Calculations on CLiNaO₃ (P-6, hexagonal) with r2SCAN + SOC yield a r2SCAN+SOC band gap of 5.27 eV. Calculations on the trigonal HfS₂ (0001)/trigonal Si₃N₄ (10-10) interface with r2SCAN+rVV10 with HSE06 band edges yield an Ev(HfS₂) - Ev(Si₃N₄) of -0.917 eV and an Ec(HfS₂) - Ec(Si₃N₄) of -5.21 eV. With r2SCAN+rVV10, we obtain for AgBaS₃Y (C2/m, monoclinic) a 4d orbital population per Ag atom (occupied states) of 9.9, an occupied Ag 4d band center relative to the valence band maximum of -3.33 eV, a 5p orbital population per Ba atom (occupied states) of 6.0, an occupied Ba 5p band center relative to the valence band maximum of -12.44 eV, a 4d orbital population per Y atom (occupied states) of 1.8 and a 3p orbital population per S atom (occupied states) of 5.0. Calculations on InSSb (Cm, monoclinic) with r2SCAN+rVV10 yield an E_exf of 38.9 meV Å⁻², a layer exfoliation energy (ΔE_exf) of 167 meV per atom, a vacuum level difference between the two sides of the monolayer of 2.02 eV and a layer height h from lowest to highest nucleus of 5.48 Å. With r2SCAN, we obtain for Ag₂Au₅Ca₄ (P2/m, monoclinic) a N(EF) with SOC of 0.33 per eV per atom. With r2SCAN, we obtain for Al₂C₂NbTi₃ (P3m1, trigonal) an interband part of Im ε(ω) at a photon energy of 3 eV of 16 and an interband part of Im ε(ω) at a photon energy of 5 eV of 13. Calculations on the cubic K₂O (111)/trigonal Sm₂O₂Se (01-11) interface, fit 2 with r2SCAN+rVV10 with HSE06 band edges (remark: 4f levels left out) yield an Ev(K₂O) - Ev(Sm₂O₂Se) of 0.744 eV and an Ec(K₂O) - Ec(Sm₂O₂Se) of 0.988 eV. With LDA, we obtain for Cu₃Ni (Fm-3m, cubic) a DOS within ~0.2 eV of EF of 0.390 states/eV per atom and a ⟨vF⟩ of 6.180 10⁵ m/s. Calculations on WC-type AsTa with r2SCAN, from the optical spectrum yield an ωp,intra of 1.92 eV. Calculations on Pt₂Sb₃V (Imm2, orthorhombic) with r2SCAN+rVV10 yield a largest atomic magnetic moment of 1.60 Bohr magnetons, a saturation magnetic polarisation Js of 0.02 T and an abs((N_↑ − N_↓)/(N_↑ + N_↓)) at EF of 6 %. With r2SCAN, we obtain for B₂C₂Sc (Pbam, orthorhombic) a shear modulus of elasticity of 160 GPa, an E-modulus of 379 GPa, a Poisson's ratio of 0.18, a density of 3.26 g/cm³, a bulk modulus B of 175 GPa and a universal elastic anisotropy index of 1.9. In the lab, it shows a density of 3.35 g/cm³ (from unit cell). Calculations on InPd₂Pu₂ (P4/mbm, tetragonal) with r2SCAN yield a Pu 6d projected DOS at the Fermi level (states/eV per Pu atom) of 0.48, a Pu 5f projected DOS at the Fermi level (states/eV per Pu atom) of 1.76, a Pd 4d projected DOS at the Fermi level (states/eV per Pd atom) of 0.11, an In 5s projected DOS at the Fermi level (states/eV per In atom) of 0.034 and an In 5p projected DOS at the Fermi level (states/eV per In atom) of 0.33.